DFT results

We ran r²SCAN on rhombohedral ZrAu4Ga2 (R-3m, rhombohedral) and found that its ratio of absorption cross-section to particle volume for a small sphere suspended in water at wavelengths of 400 to 700 nm is 19 μm²/μm³ and its ratio of absorption cross-section to particle volume for a small sphere suspended in water at wavelengths of 700 to 1350 nm is 4.9 μm²/μm³.

When Al2GeTe (I-42d) (at 300 K) is calculated with r²SCAN+rVV10, the intragranular κ_lat along the a axis (grain size 100 nm) is 7.9 W/mK, the phonon thermal conductivity in the b direction inside one 100 nm grain is 7.9 W/mK and the phonon thermal conductivity in the c direction inside one 100 nm grain is 7.3 W/mK.

We ran PBEsol on orthorhombic MgHg4STe4 (Imm2, orthorhombic) (-1% uniaxial deformation along [001]) (remark: without LO-TO splitting) and found that its highest-frequency Γ mode without LO–TO splitting is 314 cm-1.

When a (100) slab of tetragonal TaCo3 (I4/mmm, tetragonal) (film 3.6 angstroms in thickness) is calculated with PBEsol, the density of states within about 0.2 eV of the Fermi energy is 1.272 states/eV per atom, the spin polarization near the Fermi level is -55.86 % and the largest local magnetic moment (spin contribution) is 1.394 Bohr magnetons.